Computed values

Calculations on Ba4Ir3Ag in Pm, No. 6 with r²SCAN (remark: metallic, and in good metals electrons carry most of the heat) yield a B/G ratio of 2.61, a longitudinal sound velocity of 2.84 km/s, a speed of sound (transverse waves) of 1.43 km/s, an average sound velocity of 1.60 km/s, a Debye temperature of 152 K and a minimum lattice thermal conductivity of 0.32 W/(m·K).

Calculations on ScIr2Pb in Fm-3m, No. 225 with r²SCAN+rVV10 yield a total magnetic moment per atom of 0.3 μ_B/atom.